According to r2SCAN+rVV10, monoclinic Ba₃Sb₃Y in C2/c has a C46 of -2.3 GPa. At the r2SCAN meta-GGA level, Ca4RhPd in C2/c shows a C46 of 2.5 GPa. According to r2SCAN meta-GGA, rhombohedral Ag₂BaSn₂Sr₂ in R-3m has a C11 of 77.6 GPa, a C12 of 24.0 GPa, a C13 of 16.8 GPa, a C33 of 36.8 GPa, a C44 of 18.5 GPa and a C14 of 0.6 GPa. According to r2SCAN meta-GGA, monoclinic Cl₉In₂Nb₃ in C2/m has a C11 of 17.5 GPa, a C12 of 13.6 GPa, a C13 of 5.5 GPa, a C22 of 19.1 GPa, a C23 of 8.2 GPa and a C33 of 27.7 GPa. According to r2SCAN meta-GGA, monoclinic Ca₂CrN₂ in C2/m has a C11 of 162 GPa, a C12 of 49.1 GPa, a C13 of 46.9 GPa, a C22 of 181 GPa, a C23 of 50.9 GPa and a C33 of 159 GPa. According to r2SCAN meta-GGA, monoclinic O₉V₂Zn₄ in P2₁ has a C46 of -1.5 GPa. At the r2SCAN+rVV10 level, Bi2Cu2ScO4S2 in I4/mmm shows a C11 of 183 GPa, a C12 of 98.7 GPa, a C13 of 40.8 GPa, a C33 of 109 GPa, a C44 of 35.0 GPa and a C66 of 88.1 GPa. At the r2SCAN meta-GGA level, TbVB4 in Pbam shows a C11 of 504 GPa, a C12 of 69.8 GPa, a C13 of 106 GPa, a C22 of 504 GPa, a C23 of 114 GPa and a C33 of 364 GPa. At the r2SCAN meta-GGA level, rhombohedral F₃₀SSr₇Y₆ in R-3 shows a C15 of -3.9 GPa. According to r2SCAN+rVV10, tetragonal MoSb in P4/nmm has a C11 of 183 GPa, a C12 of 24.6 GPa, a C13 of 34.1 GPa, a C33 of 91.4 GPa, a C44 of 18.3 GPa and a C66 of 73.5 GPa. According to r2SCAN+rVV10, monoclinic Cl₆K₂RbTl₃ in C2/m has a C44 of 21.9 GPa, a C55 of 6.6 GPa, a C66 of 4.5 GPa, a C15 of 7.8 GPa, a C25 of -4.5 GPa and a C35 of -3.9 GPa. At the r2SCAN+rVV10 level, C12H6Li2O4 in P21/c shows a C46 of 0.3 GPa. According to r2SCAN meta-GGA, orthorhombic FeHf₄Ru₃ in Pmmm has a C44 of 137 GPa, a C55 of 83.2 GPa and a C66 of 83.4 GPa. According to r2SCAN meta-GGA, Sc4MgPt5 in P4/mmm has a C11 of 180 GPa, a C12 of 133 GPa, a C13 of 123 GPa, a C33 of 191 GPa, a C44 of 56.8 GPa and a C66 of 63.1 GPa. According to r2SCAN meta-GGA, cubic HfMn₄Nb in F-43m has a C11 of 202 GPa, a C12 of 33.0 GPa and a C44 of 91.4 GPa. According to r2SCAN meta-GGA, tetragonal CaMgSr in I4mm has a C11 of 29.1 GPa, a C12 of 13.1 GPa, a C13 of 15.7 GPa, a C33 of 24.3 GPa, a C44 of 17.0 GPa and a C66 of 17.6 GPa. According to r2SCAN meta-GGA, GdP5 in P21/m has a C44 of 38.1 GPa, a C55 of 40.5 GPa, a C66 of 42.8 GPa, a C15 of -19.2 GPa, a C25 of -0.5 GPa and a C35 of -13.7 GPa. According to r2SCAN meta-GGA, orthorhombic ordered Hf₀.₅Ti₀.₅Au₃ in Pmm2 has a C11 of 261 GPa, a C12 of 120 GPa, a C13 of 110 GPa, a C22 of 207 GPa, a C23 of 146 GPa and a C33 of 267 GPa. According to r2SCAN meta-GGA, orthorhombic In₃Ir₂Sr₃ in Cmcm has a C11 of 74.2 GPa, a C12 of 38.2 GPa, a C13 of 55.1 GPa, a C22 of 62.8 GPa, a C23 of 32.8 GPa and a C33 of 89.5 GPa. According to r2SCAN meta-GGA, orthorhombic ordered Mg₀.₇₅Hg₀.₂₅O in Pmn2₁ has a C11 of 170 GPa, a C12 of 95.5 GPa, a C13 of 88.0 GPa, a C22 of 168 GPa, a C23 of 87.4 GPa and a C33 of 177 GPa. At the r2SCAN meta-GGA level, tetragonal Al₆LaZn₂ in P4/mmm shows a C11 of 145 GPa, a C12 of 44.0 GPa, a C13 of 53.9 GPa, a C33 of 148 GPa, a C44 of 5.0 GPa and a C66 of 23.8 GPa. At the r2SCAN meta-GGA level, hexagonal Fe₆LaSi₆ in P6/mmm shows a C11 of 219 GPa, a C12 of 107 GPa, a C13 of 54.7 GPa, a C33 of 388 GPa and a C44 of 78.0 GPa. At the r2SCAN meta-GGA level, orthorhombic In₂Sc in Cmmm shows a C11 of 121 GPa, a C12 of 41.7 GPa, a C13 of 44.5 GPa, a C22 of 115 GPa, a C23 of 46.8 GPa and a C33 of 115 GPa. At the r2SCAN+rVV10 level, triclinic C₇H₇N₅O₂S in P-1 shows a C44 of 3.3 GPa, a C55 of 13.3 GPa, a C66 of 4.5 GPa, a C14 of 1.3 GPa, a C15 of -5.8 GPa and a C16 of -1.8 GPa. According to r2SCAN+U, rhombohedral BaFe₂Nb₂O₂₄P₆ in R3 has a C11 of 103 GPa, a C12 of 7.0 GPa, a C13 of 47.6 GPa, a C33 of 160 GPa, a C44 of 64.1 GPa and a C14 of -11.2 GPa. At the r2SCAN meta-GGA level, hexagonal Al₃PdSi₂Sr₃ in P-62m shows a C11 of 90.3 GPa, a C12 of 38.8 GPa, a C13 of 41.7 GPa, a C33 of 131 GPa and a C44 of 58.2 GPa. According to r2SCAN+rVV10, orthorhombic InS₃Sc in Cmc2₁ has a C44 of 7.6 GPa, a C55 of 27.2 GPa and a C66 of 15.3 GPa. At the r2SCAN meta-GGA level, monoclinic CsO₁₁P₃U in P2₁/c shows a C11 of 102 GPa, a C12 of 19.3 GPa, a C13 of 36.7 GPa, a C22 of 45.8 GPa, a C23 of 30.7 GPa and a C33 of 67.8 GPa. According to r2SCAN+rVV10, monoclinic AsGe₂Te₆ in C2/c has a C44 of 9.6 GPa, a C55 of 12.8 GPa, a C66 of 24.4 GPa, a C15 of 11.7 GPa, a C25 of -0.6 GPa and a C35 of -2.4 GPa. At the r2SCAN meta-GGA level, rhombohedral sodium rhodium nitrite in R-3m shows a C11 of 59.3 GPa, a C12 of 30.3 GPa, a C13 of 23.5 GPa, a C33 of 61.3 GPa, a C44 of 23.7 GPa and a C14 of 6.1 GPa. According to r2SCAN meta-GGA, monoclinic AsO₅Pa in C2/c has a C44 of 12.9 GPa, a C55 of 73.7 GPa, a C66 of 24.4 GPa, a C15 of 36.2 GPa, a C25 of 4.7 GPa and a C35 of -34.5 GPa. According to r2SCAN meta-GGA, tetragonal Al₄CoRh₃ in P4/mmm has a C11 of 345 GPa, a C12 of 142 GPa, a C13 of 134 GPa, a C33 of 347 GPa, a C44 of 130 GPa and a C66 of 131 GPa.